With GGA-PBEsol, we obtain for rhombohedral ScInN<sub>2</sub> (space group No. 166) (ε<sub>biax</sub> = -1.2% in the (10-10) plane) a strain normal to the (10-10) plane of 0.719 %.